First-principles data

[r2SCAN+rVV10] β-Cu₄BaS₃: total magnetic moment per formula unit = 0.00 μB